Ge–As–Se glass (34 at.% Ge, 29 at.% As and 37 at.% Se) was studied in r²SCAN+rVV10 (remark: a learned potential made the glass), where its dens. equals 4.704 g/cc, its Young modulus equals 30.735 GPa, its mean coordination equals 2.980, its mean bond length equals 2.452 Å and its formation energy equals -0.052 eV per atom. Within DFT (r2SCAN), CuAlTe2 (R3m) is found to have a crystallographic density D_x of 5.213 g/cc, a mean NN distance of 2.569 Å, a unit-cell parameter a of 4.282 Å, a c-axis lattice parameter of 20.80 Å and a mean Te-site bond distance (CN = 4) of 2.626 Å. In experiments on CuAlTe2 (chalcopyrite, I-42d), the density is 5.5 g/cm³. Within DFT (r2SCAN), triclinic Na2InAlSeS3 (P1, No. 1) is found to have a crystallographic density D_x of 2.977 g/cc, a mean NN distance of 2.428 Å, a unit-cell parameter a of 6.420 Å, a b lattice parameter of 6.494 Å, a c-axis lattice parameter of 6.605 Å and a mean interatomic distance between selenium and its 4 nearest neighbouring atoms of 2.690 Å. Sc3IrRhPb (I4/mmm) (I4/mmm order with 80% unlike pairs) was studied in DFT (r2SCAN), where its crystallographic density D_x equals 9.079 g/cc, its mean NN distance equals 2.838 Å, its unit-cell parameter a equals 4.505 Å and its c-axis lattice parameter equals 22.97 Å.